With r²SCAN+rVV10, we obtain for tetragonal CsRbEu2Sb2 (P4mm, #99) an E above hull of 19 meV per atom, a cohesive energy E_c of 2.94 eV per atom, a D_calc of 4.81 g cm⁻³ and a heat of formation with spin-orbit effects included of -0.940 eV per atom.
With HSE06, we obtain for monoclinic LuTiTaO6 (P21/c, #14) (temperature: 300) a HSE06 lattice thermal conductivity κ_lat in the c direction at 300 K from the phonon Boltzmann equation of 2.38 W m⁻¹ K⁻¹.
Calculations on monoclinic TiSnF6 (P2/c, #13) with r²SCAN+rVV10 yield a heat of formation of -3.21 eV per atom.
Calculations on the point defect V_Ag^{0} in orthorhombic Sr2AgGe3 (Fmmm, #69) (Ag-rich regime) with r2SCAN yield a formation energy without structural relaxation of 0.61 eV and a total magnetic moment change ΔM of 0.0 μB.
Calculations on orthorhombic Y5Fe2Te2 (Cmcm, #63) with r²SCAN+rVV10 yield a net magnetization of 0.00 μB per atom.
Calculations on the B2 LuMg(1 1 0) surface with r2SCAN yield a work function of 3.78 eV.
Calculations on monoclinic C4H14Br2N2 (P21/c, #14) with r²SCAN+rVV10 yield an E above hull of 60 meV per atom, a cohesive energy E_c of 3.81 eV per atom and a D_calc of 1.91 g cm⁻³.
With PBEsol, we obtain for the point defect Y_Al^{0} in monoclinic Y3Zn9Al2 (C2/m, #12) (28 atoms per supercell, pure elements as reference) an energy of formation of 1.18 eV.